r²SCAN predicts that BaInGa3 (I4mm) has a ρλ figure of merit along the worst transport axis of 31.4 ×10⁻¹⁶ Ω m².
r²SCAN gives the Al 2p core level of ordered Sc0.125Al0.875N (Cm) (reference: aluminium, in space group 225) an electron binding energy with the valence band edge Ev taken as zero of 71.31 eV, a XPS chemical shift of -1.39 eV, an initial-state contribution to the binding energy shift of -3.17 eV and a final-state contribution to the CLS of 1.78 eV.
r²SCAN predicts that Sc3CrMn8 (P1) has an elastic stiffness constant C24 of -7.1 GPa, an elastic stiffness constant C25 of -1.1 GPa, an elastic stiffness constant C26 of 3.2 GPa, an elastic stiffness constant C34 of 6.5 GPa, an elastic stiffness constant C35 of 4.0 GPa and an elastic stiffness constant C36 of -2.9 GPa.
DD-RSH-CAM gives an O vacancy defect (VO) in gahnite (ZnAl2O4) (remark: further charges may be stable) a free-to-bound emission linewidth at room temperature (hole capture in charge state +1) of 0.81 eV.
HSE06 predicts that NdP3O9 (C2221) (remark: 4f levels left out) has a computed Eg^dir of 7.54 eV.
HSE06 gives Tl3WF7 (R3m) a max abs(m) in W atomic spheres of 0.96 μ_B.
r²SCAN gives the (010) surface of GdAl (Pbcm) (ending in Gd over Al) a work function of 3.01 eV.
r2SCAN+U predicts that NiHfF6 (R-3) has a formation energy from the elements of -3.41 eV per atom.
HSE06 + spin-orbit coupling gives electrons in La4As2O4S5 (P1) a Seebeck coefficient α for a doping density of 1e+18/cm³ at 600 K of -726 μV/K, a Seebeck coefficient α for a doping density of 1e+19/cm³ at 600 K of -527 μV/K, a Seebeck coefficient α for a doping density of 1e+20/cm³ at 600 K of -329 μV/K and a Seebeck coefficient α for a doping density of 1e+21/cm³ at 600 K of -129 μV/K.
r2SCAN+rVV10 gives AgCuGe2Te4 (Fmm2) an average imaginary part of the interband relative permittivity (800–2500 nm) of 7.1.
r2SCAN+rVV10 gives TaNS (R-3m) an electric field gradient (EFG) Vzz at tantalum nuclei of -1.75 ×10²¹ V/m², an asymmetry parameter of the electric field gradient at Ta of 0.00, a size of the Ta NMR quadrupolar coupling CQ of 134 MHz, a highest pure quadrupole resonance frequency of tantalum of 28.7 MHz, an electric field gradient (EFG) Vzz at nitrogen nuclei of -0.73 ×10²¹ V/m² and an asymmetry parameter of the electric field gradient at N of 0.00.
r²SCAN predicts that Ca3Pt9GeB2 (P-3m1) has a DOS at EF with SOC of 0.28 per eV per atom.
r²SCAN predicts that Mn2Pd3Sn (C2/m) has a distance between the nearest manganese and palladium atoms of 2.66 Å and a distance between the nearest palladium and tin atoms of 2.74 Å.
r²SCAN predicts that CoNi5 (P4/mmm) has an electric field gradient (EFG) Vzz at cobalt nuclei of -1.34 ×10²¹ V/m², an asymmetry parameter of the electric field gradient at Co of 0.00, a size of the Co NMR quadrupolar coupling CQ of 13.6 MHz and a highest pure quadrupole resonance frequency of cobalt of 2.92 MHz.
r²SCAN gives La2PdAuGe2 (P-6m2) a ρλ figure of merit along the worst transport axis of 330 ×10⁻¹⁶ Ω m².
r²SCAN predicts that Y4ZnSe3 (Pm-3m) has an elastic stiffness constant C11 of 178 GPa, an elastic stiffness constant C12 of 24.4 GPa and an elastic stiffness constant C44 of 29.0 GPa.
r²SCAN predicts that Sr2Ga2SiO7 (P21) has an rms displacement of Sr along the a axis at 298 K of 0.084 Å, an rms displacement u_rms of Sr along [010] at T = 298 K of 0.089 Å, an rms thermal displacement of Sr atoms parallel to c at 298 K of 0.091 Å, an rms displacement of Ga along the a axis at 298 K of 0.076 Å, an rms displacement u_rms of Ga along [010] at T = 298 K of 0.072 Å and an rms thermal displacement of Ga atoms parallel to c at 298 K of 0.071 Å.
HSE06 predicts that Mg2Ge2P3As (C2) has a computed lowest direct bandgap of 2.034 eV, a VRH shear modulus G of 33.90 GPa, a Hill-averaged Young's modulus of 87.37 GPa, a Poisson's ratio (Voigt–Reuss–Hill average) of 0.289, a longitudinal sound velocity vl (polycrystalline) of 5.869 km/s and an aggregate shear-wave velocity VS of 3.199 km/s.
r²SCAN predicts that TiMo5Ge2 (P-4m2) has a mean density of states in a window of roughly ±0.2 eV centred on EF of 0.446 states/eV per atom.
r2SCAN + spin-orbit coupling gives electrons in AlZrSbO6 (P42nm) a maximum PF/τ at room temperature of 4.8 ×10¹⁰ W/(m K² s), a maximum PF/τ at 600 K of 15 ×10¹⁰ W/(m K² s) and a maximum PF/τ at 900 K of 27 ×10¹⁰ W/(m K² s).
r²SCAN gives Pd7InSn2 (I4/mmm) (remark: metallic, and in good metals electrons carry most of the heat) a B/G of 3.96, a longitudinal speed of sound of 4.27 km/s, a transverse sound velocity of 1.86 km/s, a mean acoustic wave velocity of 2.10 km/s, a characteristic Debye temperature Θ of 239 K and a minimum lattice thermal conductivity of 0.65 W m⁻¹ K⁻¹.
r2SCAN+rVV10 gives C24H20O4PRe (I-4) an energy above the ground-state hull of 208 meV per atom, a cohesive energy of the solid of 5.26 eV per atom, a mass density of 1.91 g/cm3 and a ΔHf (incl. SOC) of -0.165 eV per atom.
As measured, SrO (Fm-3m) has a formation enthalpy of -592 kJ/mol (NaCl type, 298 K). HSE06 predicts that rock-salt SrO has a formation energy from the elements of -2.76 eV per atom.
In experiments on LiTlHPO3 (C2), the density is 4.91 g/cm³ (monoclinic, single crystal). r2SCAN+rVV10 predicts that LiTlHPO3 (C2) has an energy above the ground-state hull of 1 meV per atom, a cohesive energy of the solid of 4.44 eV per atom, a mass density of 5.12 g/cm3 and a ΔHf (incl. SOC) of -1.782 eV per atom.
r2SCAN+rVV10 gives C24H22Br6N4O2Pt (P-1) a C 2p electron count per atom (filled states) of 2.7, a centre of gravity of the occupied C 2p states with respect to the top of the valence band of -5.05 eV, an O 2p electron count per atom (filled states) of 5.0, a centre of gravity of the occupied O 2p states with respect to the top of the valence band of -3.84 eV, a Br 4p electron count per atom (filled states) of 5.4 and a centre of gravity of the occupied Br 4p states with respect to the top of the valence band of -1.14 eV.
r2SCAN+SOC gives an Al substitutional on Si (AlSi) (site 2 of 3) in beta′-Mg9Si5 (1 in 10) a substitution energy E_sub of 0.74 eV.
r²SCAN predicts that Sr2NiPt4Ga3 (P-4m2) has a Ga 4p electron count per atom (filled states) of 2.3 and an EF-referenced center of mass of the occupied Ga 4p partial DOS of -3.44 eV.
r²SCAN gives M'-LuTaO4 (P2/c) (-2.4% biaxial strain in the (100) plane) (remark: without LO-TO splitting) a highest phonon wavenumber at q = 0 (without LO–TO splitting) of 825 cm⁻¹.
r2SCAN + spin-orbit coupling predicts that electrons in Ba4CaF10 (I4/m) has a maximum power factor divided by relaxation time at room temperature with a Seebeck coefficient magnitude of at least 100 μV/K of 3.1 ×10¹⁰ W/(m K² s).
r²SCAN predicts that AuNbS3 (Cmcm) has a shear elastic modulus of 44.7 GPa, a Young's modulus of 116 GPa, a Poisson's ratio ν of 0.30, a mass density of 6.86 g/cm3, a bulk modulus under hydrostatic loading of 92.6 GPa and an AU of 2.0.
band alignment in G0W0 (on r2SCAN's bands) gives the (110) surface of Ga2TeSe2 (I41md) an E_vac − E_VBM at the G0W0 level of 6.52 eV and a surface one-shot GW electron affinity at the most stable facet of 3.53 eV.
r²SCAN gives an interstitial P atom (P_{i}) in Ti2InN (P63/mmc) a total magnetic moment of the cell with one extra P atom relative to the pristine cell of 0.00 μ_B.